Simulation summary

Calculations on AcPtGeO6 in P312 with r2SCAN meta-GGA yield a field gradient Vzz (Ac) of -34.0 ×10²¹ V/m², a field gradient's asymmetry (Ac) of 0.19, a field gradient Vzz (Ge) of 3.71 ×10²¹ V/m², a field gradient's asymmetry (Ge) of 0.24, a quadrupole coupling size (Ge) of 17.6 MHz and a highest NQR line (Ge) of 2.91 MHz.
Calculations on CsPmSnS3 in P2_1/m with r2SCAN+rVV10 yield a field gradient Vzz (Cs) of -9.24 ×10²¹ V/m², a field gradient's asymmetry (Cs) of 0.32, a quadrupole coupling size (Cs) of 0.767 MHz, a highest NQR line (Cs) of 0.163 MHz, a field gradient Vzz (Sn) of -13.4 ×10²¹ V/m² and a field gradient's asymmetry (Sn) of 0.01.
Calculations on C11H11F2NO3 in P2_1 with r2SCAN+rVV10 yield a field gradient Vzz (N) of -7.13 ×10²¹ V/m², a field gradient's asymmetry (N) of 0.43, a quadrupole coupling size (N) of 3.52 MHz and a highest NQR line (N) of 3.02 MHz.
Calculations on CrSn2 in Fddd with r2SCAN meta-GGA yield a field gradient Vzz (Cr) of -2.41 ×10²¹ V/m², a field gradient's asymmetry (Cr) of 0.32, a quadrupole coupling size (Cr) of 8.73 MHz and a highest NQR line (Cr) of 4.44 MHz.
With r2SCAN meta-GGA, we obtain for Zr4Zn2C in Fd-3m a field gradient Vzz (Zn) of 3.61 ×10²¹ V/m², a field gradient's asymmetry (Zn) of 0.00, a quadrupole coupling size (Zn) of 10.6 MHz, a highest NQR line (Zn) of 3.19 MHz, a field gradient Vzz (C) of -0.04 ×10²¹ V/m² and a field gradient's asymmetry (C) of 0.00.
Calculations on ordered Pd3Sn0.75Si0.25 in P4/mmm with r2SCAN meta-GGA yield a field gradient Vzz (Si) of -0.56 ×10²¹ V/m² and a field gradient's asymmetry (Si) of 0.00.
With r2SCAN+rVV10, we obtain for C14H18N2O5Zn in C2/c a field gradient Vzz (N) of -7.93 ×10²¹ V/m², a field gradient's asymmetry (N) of 0.05, a quadrupole coupling size (N) of 3.92 MHz, a highest NQR line (N) of 2.99 MHz, a field gradient Vzz (Zn) of 2.79 ×10²¹ V/m² and a field gradient's asymmetry (Zn) of 0.04.
With r2SCAN meta-GGA, we obtain for CaAcOsO6 in P312 a field gradient Vzz (O) of 3.69 ×10²¹ V/m², a field gradient's asymmetry (O) of 0.16, a quadrupole coupling size (O) of 2.29 MHz and a highest NQR line (O) of 0.683 MHz.
With r2SCAN meta-GGA, we obtain for Ca2Rh4GeSb3 in P-4m2 a field gradient Vzz (Ca) of 0.87 ×10²¹ V/m², a field gradient's asymmetry (Ca) of 0.20, a quadrupole coupling size (Ca) of 0.863 MHz, a highest NQR line (Ca) of 0.184 MHz, a field gradient Vzz (Ge) of -8.29 ×10²¹ V/m² and a field gradient's asymmetry (Ge) of 0.00.
Calculations on MgTi2O5 in Cmcm with r2SCAN meta-GGA yield a field gradient Vzz (Mg) of -0.41 ×10²¹ V/m², a field gradient's asymmetry (Mg) of 1, a quadrupole coupling size (Mg) of 2.00 MHz, a highest NQR line (Mg) of 0.528 MHz, a field gradient Vzz (Ti) of 1.88 ×10²¹ V/m² and a field gradient's asymmetry (Ti) of 0.68.
With r2SCAN+rVV10, we obtain for ZnSnBiSb in R3m a field gradient Vzz (Zn) of 4.21 ×10²¹ V/m², a field gradient's asymmetry (Zn) of 0.00, a quadrupole coupling size (Zn) of 12.4 MHz, a highest NQR line (Zn) of 3.73 MHz, a field gradient Vzz (Sn) of -9.41 ×10²¹ V/m² and a field gradient's asymmetry (Sn) of 0.00.
Calculations on Nb3Ru2Au in P4/mmm with r2SCAN meta-GGA yield a field gradient Vzz (Ru) of 2.22 ×10²¹ V/m², a field gradient's asymmetry (Ru) of 0.00, a quadrupole coupling size (Ru) of 24.7 MHz and a highest NQR line (Ru) of 7.42 MHz.
Calculations on Fe2Ni3Ir2 in C2/m with r2SCAN meta-GGA yield a field gradient Vzz (Fe) of -1.58 ×10²¹ V/m² and a field gradient's asymmetry (Fe) of 0.36.
With r2SCAN+rVV10, we obtain for CsLi2BaBr5 in P4/mmm a field gradient Vzz (Cs) of 4.25 ×10²¹ V/m², a field gradient's asymmetry (Cs) of 0.00, a quadrupole coupling size (Cs) of 0.353 MHz, a highest NQR line (Cs) of 0.076 MHz, a field gradient Vzz (Li) of 0.011 ×10²¹ V/m² and a field gradient's asymmetry (Li) of 0.00.
With r2SCAN+rVV10, we obtain for Rb2VSe5 in C2 a field gradient Vzz (Rb) of 1.70 ×10²¹ V/m², a field gradient's asymmetry (Rb) of 0.62, a quadrupole coupling size (Rb) of 5.50 MHz, a highest NQR line (Rb) of 2.92 MHz, a field gradient Vzz (V) of 5.00 ×10²¹ V/m² and a field gradient's asymmetry (V) of 0.25.
Calculations on Rb4SrF6 in R-3c with r2SCAN meta-GGA yield a field gradient Vzz (Sr) of -0.25 ×10²¹ V/m², a field gradient's asymmetry (Sr) of 0.00, a quadrupole coupling size (Sr) of 1.87 MHz, a highest NQR line (Sr) of 0.312 MHz, a field gradient Vzz (F) of -0.67 ×10²¹ V/m² and a field gradient's asymmetry (F) of 0.87.